[r2SCAN+rVV10] Zr6BI12 in R-3, No. 148: B = 20.6 GPa
[r²SCAN] In4AuLa5 in P4/mmm, No. 123: B = 51.2 GPa
[r²SCAN] V4SnSe8 in F-43m, No. 216: B = 55.2 GPa
[r²SCAN] CaZr4O9 in C2/m: B = 151 GPa
[r²SCAN] Zr2Ti2BiAs in I4mm: B = 118 GPa
[r2SCAN+rVV10] NiCuS4 in C2/c, No. 15: B = 13.0 GPa
[r²SCAN] Al3InAs4 in P-43m, No. 215: B = 71.1 GPa